r²SCAN+U gives Sr3Fe2O7 [I4/mmm] a ρ × λ (worst axis) of 393 ×10⁻¹⁶ Ω m² and a transport spin polarization P_t of 100 %.

DFT (r2SCAN) predicts that AgHf2Sc [Pmma, #51] has a ρ × λ (worst axis) of 25.2 ×10⁻¹⁶ Ω m².

DFT (r2SCAN) predicts that B2Fe5Hf2Mn [P4/mbm, #127] has a ρ × λ (worst axis) of 43.0 ×10⁻¹⁶ Ω m² and a transport spin polarization P_t of 45 %.

DFT (r2SCAN) gives MgCo2Al [P4/mmm] a ρ × λ (worst axis) of 19.5 ×10⁻¹⁶ Ω m².

DFT (r2SCAN) predicts that BaAu11In [C2/m] has a ρ × λ (worst axis) of 24.4 ×10⁻¹⁶ Ω m².

DFT (r2SCAN) predicts that Ag3MgSn4Sr2 [P-4m2, #115] has a ρ × λ (worst axis) of 35.8 ×10⁻¹⁶ Ω m².

DFT (r2SCAN) gives LaPdPtY [Amm2, #38] a ρ × λ (worst axis) of 20.5 ×10⁻¹⁶ Ω m².

DFT (r2SCAN) predicts that MgZnZr [I4mm, #107] has a ρ × λ (worst axis) of 45.6 ×10⁻¹⁶ Ω m² and a transport spin polarization P_t of -10 %.